Computed values

Task: estimate the GFN1-xTB (tight binding) result for CoNiSi2 (Pmc2_1) (under biaxial strain of -1% in the (001) plane).
Answer: energy relative to the unstrained cell 1.267 meV/atom and mean in-plane stress, positive in tension -1.565 GPa

Q: What does PET-OMat-S (machine-learned potential) give for Hg2Mg4SeTe5 (P3m1) (-0.8% uniaxial strain along [11-20])?
A: The energy relative to the unstrained cell is 0.237 meV/atom and the uniaxial stress, positive in tension is -0.276 GPa.

Task: estimate the PET-OMat-S (machine-learned potential) result for GdTaO4 (P2/c) (+1.5% shear strain between [010] and [100]).
Answer: energy relative to the unstrained cell 0.575 meV/atom and shear stress 0.946 GPa

Q: What does MACE-MPA-0 (machine-learned potential) give for Mn2C (Pnnm) (+1.6% uniaxial strain along [010])?
A: The energy relative to the unstrained cell is 1.451 meV/atom and the uniaxial stress, positive in tension is 3.127 GPa.

Task: estimate the PET-MAD-S 1.6 (machine-learned potential) result for Pd2CuSn4 (R-3m) (under biaxial strain of +2% in the (11-20) plane).
Answer: energy relative to the unstrained cell 4.380 meV/atom and mean in-plane stress, positive in tension 1.646 GPa

Task: estimate the MACE-MPA-0 (machine-learned potential) result for YZnSn2 (P4/nmm) (under biaxial strain of -0.5% in the (001) plane).
Answer: energy relative to the unstrained cell 0.436 meV/atom and mean in-plane stress, positive in tension -0.598 GPa

Q: What does r²SCAN+rVV10 give for β-lead monoxide (Pbcm) (under biaxial strain of +1.2% in the (100) plane)?
A: The energy relative to the unstrained cell is 1.445 meV/atom and the mean in-plane stress, positive in tension is 1.200 GPa.

Task: estimate the PBEsol+D3(BJ)-ATM result for 3R-LaCuO2 (under biaxial strain of +0.8% in the (10-10) plane).
Answer: energy relative to the unstrained cell 1.339 meV/atom and mean in-plane stress, positive in tension 1.545 GPa

Task: estimate the PBEsol result for Al3AsSb2 (P3m1) (under biaxial strain of -2.4% in the (0001) plane).
Answer: energy relative to the unstrained cell 12.70 meV/atom and mean in-plane stress, positive in tension -3.189 GPa

Task: estimate the r2SCAN result for HgZn3S3Te (R3m) ((0001)-plane biaxial strain: +1.6%, cell clamped out of plane).
Answer: energy relative to the unstrained cell 4.743 meV/atom and mean in-plane stress, positive in tension 2.084 GPa

Q: What does PET-OMAD-S (machine-learned potential) give for Nb4Al (Fmmm) (-1.5% uniaxial strain along [001])?
A: The energy relative to the unstrained cell is 1.220 meV/atom and the uniaxial stress, positive in tension is -1.547 GPa.

Task: estimate the PBEsol result for CdMgZnSSe2 (Cc) (uniaxial strain ε = -0.75% along [010]).
Answer: energy relative to the unstrained cell 0.235 meV/atom and uniaxial stress, positive in tension -0.413 GPa

Q: What does EAM (force field) give for purple plague (AuAl2) (uniaxial strain ε = -2% along [110])?
A: The energy relative to the unstrained cell is -9.684 meV/atom and the uniaxial stress, positive in tension is 1.778 GPa.

Task: estimate the r2SCAN result for Ca2ZnNSb (P2_1/m) ((100)-plane biaxial strain: +1%, cell clamped out of plane).
Answer: energy relative to the unstrained cell 1.700 meV/atom and mean in-plane stress, positive in tension 1.291 GPa

Task: estimate the LDA result for COS (R3m) (+2% biaxial strain in the (10-10) plane).
Answer: energy relative to the unstrained cell 0.837 meV/atom and mean in-plane stress, positive in tension 0.539 GPa

Task: estimate the PET-OMat-S (machine-learned potential) result for Al6PAs2Sb3 (P3m1) (under biaxial strain of -0.75% in the (0001) plane).
Answer: energy relative to the unstrained cell 1.174 meV/atom and mean in-plane stress, positive in tension -0.955 GPa